Calculated properties

With DFT-r2SCAN, we obtain for Zr$_3$Ni$_5$ (#123) an E above hull of 102 meV atom⁻¹, a cohesion energy of 5.39 eV/atom, an electronic DOS g(E$_F$) of 0.56 per eV per atom, a band-structure Sommerfeld coefficient γ$_{band}$ of 10.56 mJ/(mol K²) and a mass density of 7.97 g/cm3. With DFT-r2SCAN, we obtain for Y$_2$HfCo$_9$ (#166) an E above hull of 99 meV atom⁻¹, a cohesion energy of 4.83 eV/atom, an electronic DOS g(E$_F$) of 1.13 per eV per atom, a band-structure Sommerfeld coefficient γ$_{band}$ of 31.9 mJ/(mol K²), a mass density of 8.72 g/cm3 and a formation energy per atom including spin-orbit coupling of -0.072 eV/atom. With PBEsol+DMFT, we obtain for the (11$\bar{2}$0) CoPtNiAl surface (#160) (5.4 Å thick layer) a Sommerfeld constant of 62.92 mJ/(mol K²). With PBEsol+DMFT, we obtain for the (100) FeCoSn$_4$ surface (#97) (12.6 Å thick layer) a Sommerfeld constant of 37.098 mJ/(mol K²). Calculations on MoCu5 (Cmmm) (on the lattice of MoNi5) with PBEsol+DMFT yield a Sommerfeld constant of 16.650 mJ/(mol K²). Calculations on AgGa$_3$As$_2$Se$_2$ (#115) with DFT-r2SCAN yield a S$_{vib}$ at 50 K of 44.8 J/(mol K), a S$_{vib}$ at 100 K of 112.8 J/(mol K), a S$_{vib}$ at 200 K of 220.8 J/(mol K), a S$_{vib}$ at 298 K of 293.6 J/(mol K), a S$_{vib}$ at 600 K of 428.8 J/(mol K) and a S$_{vib}$ at 1000 K of 529.6 J/(mol K). Calculations on PrZnSbO (#129) with DFT-r2SCAN yield a heat capacity C$_v$ at 50 K of 34.8 J/(mol K), a heat capacity C$_v$ at 100 K of 62.0 J/(mol K), a heat capacity C$_v$ at 200 K of 84.0 J/(mol K), a heat capacity C$_v$ at 298 K of 91.6 J/(mol K), a heat capacity C$_v$ at 600 K of 97.6 J/(mol K) and a heat capacity C$_v$ at 1000 K of 98.8 J/(mol K). Calculations on NiPtTe10 (C2/m) (-1% biaxial strain in the (001) plane) with PBEsol+DMFT yield a Sommerfeld constant of 13.86 mJ/(mol K²). Calculations on La$_2$BiSbTe$_2$ (#115) with r²SCAN+rVV10 yield an E above hull of 0.0 meV atom⁻¹, a cohesion energy of 4.60 eV/atom, an electronic DOS g(E$_F$) of 0.12 per eV per atom, a band-structure Sommerfeld coefficient γ$_{band}$ of 1.62 mJ/(mol K²), a mass density of 7.50 g/cm3 and a formation energy per atom including spin-orbit coupling of -1.465 eV/atom. Calculations on CaY (#156) with DFT-r2SCAN yield an E above hull of 58 meV atom⁻¹, a cohesion energy of 3.04 eV/atom, an electronic DOS g(E$_F$) of 0.59 per eV per atom, a band-structure Sommerfeld coefficient γ$_{band}$ of 2.78 mJ/(mol K²) and a mass density of 2.83 g/cm3. With DFT-r2SCAN, we obtain for HfTi$_2$Ni$_3$PdAs$_4$ (#6) a heat capacity C$_v$ at 50 K of 63 J/(mol K), a heat capacity C$_v$ at 100 K of 160 J/(mol K), a heat capacity C$_v$ at 200 K of 234 J/(mol K), a heat capacity C$_v$ at 298 K of 255 J/(mol K), a heat capacity C$_v$ at 600 K of 270 J/(mol K) and a heat capacity C$_v$ at 1000 K of 273 J/(mol K). With DFT-PBEsol, we obtain for Cd2HgZnS4 (P-4m2) a lowest zone-center optical phonon frequency (negative if imaginary) of 26.70 cm⁻¹, a direction-averaged CLTE at 300 K of 4.170 ppm/°C, a Grüneisen parameter at 300 K of 0.498, a C$_p$(300 K) of 185.12 J/(mol K) and an entropy S at T = 298.15 K of 292.24 J/(mol K). Calculations on Y4RhS3 (Cmmm) with DFT-r2SCAN yield an E above hull of 44 meV atom⁻¹, a cohesion energy of 5.72 eV/atom, an electronic DOS g(E$_F$) of 0.61 per eV per atom, a band-structure Sommerfeld coefficient γ$_{band}$ of 11.60 mJ/(mol K²) and a mass density of 5.24 g/cm3. With DFT-r2SCAN, we obtain for Y2AgGa3 (Cm) an E above hull of 30 meV atom⁻¹, a cohesion energy of 3.91 eV/atom, an electronic DOS g(E$_F$) of 0.44 per eV per atom, a band-structure Sommerfeld coefficient γ$_{band}$ of 6.18 mJ/(mol K²) and a mass density of 6.66 g/cm3. Calculations on Ba$_5$Ga$_2$Al$_3$Sn (#187) with DFT-r2SCAN yield an E above hull of 0.0 meV atom⁻¹, a cohesion energy of 3.26 eV/atom, an electronic DOS g(E$_F$) of 0.23 per eV per atom, a band-structure Sommerfeld coefficient γ$_{band}$ of 5.9 mJ/(mol K²), a mass density of 4.90 g/cm3 and a formation energy per atom including spin-orbit coupling of -0.538 eV/atom. With DFT-r2SCAN, we obtain for rhodium(III) oxide (Rh2O3) (#167) a S$_{vib}$ at 50 K of 2.5 J/(mol K), a S$_{vib}$ at 100 K of 13.0 J/(mol K), a S$_{vib}$ at 200 K of 43.5 J/(mol K), a S$_{vib}$ at 298 K of 74.5 J/(mol K), a S$_{vib}$ at 600 K of 146.5 J/(mol K) and a S$_{vib}$ at 1000 K of 206.5 J/(mol K).